Simulation summary

DFT (PBEsol) gives InNb₆Ta [Pm3̄, No. 200] a unit cell volume of 144.2 Å³ and a number of formula units Z of 1.
r2SCAN+U gives Fe₂Na₂F₇ [Imma, No. 74] a unit cell volume of 571.1 Å³ and a number of atoms in the cell of 44.
CHGNet 0.3.0 (machine-learned potential) predicts that B2 AgMg has a unit cell volume of 37.23 Å³ and a number of formula units Z of 1.
DFT (r2SCAN) gives Ti₆Ge [C2/c, No. 15] a unit cell volume of 1891 Å³ and a number of atoms in the cell of 112.
DFT (PBE) gives Rh3SnB [Pm-3m] a unit cell volume (5 atoms) of 71.10 Å³.
MACE-MPA-0 (machine-learned potential) predicts that MgNiSi [Pnma] has a unit cell volume (12 atoms) of 171.5 Å³.
DFT (r2SCAN) predicts that Mn2Co2Al7 [C2/m] has a unit cell volume of 300.1 Å³ and a number of formula units Z of 2.
MACE-MPA-0 (machine-learned potential) gives L12 SnPd₃ [Pm3̄m, No. 221] a unit cell volume (Z = 1) of 66.80 Å³ and a volume per atom of 16.70 Å³.
DFT (r2SCAN) gives HgPbTeSe [Cm, No. 8] a unit cell volume of 577.7 Å³ and a number of atoms in the cell of 16.
DFT (r2SCAN) gives ordered CaIn₀.₅Ga₁.₅Al₂ [P4̄m2, No. 115] a unit cell volume of 210.6 Å³ and a number of atoms in the cell of 10.
DFT (PBEsol) predicts that PtRuO₄ [Cmmm, No. 65] has a unit cell volume of 126.7 Å³ and a number of formula units Z of 2.
DFT (r2SCAN) gives AlReB₄ [P6/mmm, No. 191] a unit cell volume (6 atoms) of 50.91 Å³.
GAM predicts that Ta8CP3 [P422] has a unit cell volume of 170.5 Å³, a number of atoms in the cell of 12 and a volume per atom of 14.21 Å³.
DFT (PBEsol) predicts that cesium silver bismuth bromide (Cs₂AgBiBr₆) [P4/mmm, No. 123] has a unit cell volume (10 atoms) of 359.2 Å³.
DFT (r2SCAN) predicts that La3Mo2N3O4 [I-4m2] has a unit cell volume of 327.1 Å³ and a number of formula units Z of 2.
DFT (PBEsol) gives VNbIn₂O₈ [Amm2, No. 38] a unit cell volume of 339.7 Å³ and a number of atoms in the cell of 24.